formula & symmetry & system & theory & average outward displacement of the defect's nearest neighbors [angstrom] & maximum change in position of a host atom [angstrom] \\
\hline
CsAgSe₄ & #19 & neutral selenium vacancy (next to 1 Ag and 1 Se), 24-site supercell & DFT (r2SCAN) & 0.377 & 0.767 \\
ZnGa3Al12 & P4/mmm & neutral Al-on-Ga antisite (site 1 of 2), 32-atom cell & DFT (r2SCAN) & -0.007 & 0.011 \\
BaNi₂Ga₂ & #63 & neutral barium vacancy, 30-site supercell & DFT (r2SCAN) & -0.012 & 0.493 \\
Ga₃BNP₃ & #38 & neutral nitrogen vacancy, 48-site supercell & DFT (r2SCAN) & -0.060 & 0.250 \\
Y₅Ir₄Pd & #123 & neutral iridium-on-palladium antisite defect, 40-site supercell & DFT (r2SCAN) & -0.024 & 0.044 \\
CaCu4In8 & C2/m & neutral In vacancy (site 4 of 4), 26-atom cell & DFT (r2SCAN) & -0.127 & 0.547 \\